| formula | symmetry | theory | result | experiment |
|---|---|---|---|---|
| Sr2Rh4AgSb3 | P-4m2 | r2SCAN | DOS(EF) (with SOC) 0.64 per eV per atom | - |
| MnFe8Pt | Cmmm | PBEsol | atomic volume 11.6 Å³ per atom | - |
| SrAg2Se2 | I4/mmm | r2SCAN | electron band mass 0.15 mₑ | - |
| Sc3Ga5 | Pnma | r2SCAN | minimum Ga–Ga interatomic distance 2.60 Å; first-neighbor distance r(Sc–Ga) 2.68 Å | - |
| CrHfTiO6 | P4_2nm | r2SCAN+U | average volume of chromium atoms by Bader partitioning 6.9 Å3; average volume of hafnium atoms by Bader partitioning 9.8 Å3; average volume of titanium atoms by Bader partitioning 6.9 Å3; average volume of oxygen atoms by Bader partitioning 12.3 Å3 | - |
| Ag2SnSiTe4 | Fmm2 | r2SCAN+rVV10 | computed direct band gap 0.50 eV; computed Eg (with SOC) 0.39 eV | - |
| Zr2Au6Zn | C2/m | r2SCAN | imaginary part of the interband dielectric function at 0.5 eV 51; imaginary part of the interband dielectric function at 0.75 eV 38; imaginary part of the interband dielectric function at 1 eV 30; imaginary part of the interband dielectric function at 1.25 eV 24; imaginary part of the interband dielectric function at 1.5 eV 21; imaginary part of the interband dielectric function at 2 eV 19 | - |
| orthorhombic CoTe2 | - | r2SCAN | density 7.77 g/cm³; energy above the convex hull of competing phases -34 meV/atom; cohesive energy of the solid 3.26 eV/atom; Fermi-level density of states 0.25 per eV per atom | density = 8 g/cm³ (marcasite, from X-ray cell), cohesive energy = 3.1 eV per atom (marcasite, atomization enthalpy at 298 K, emf cell) |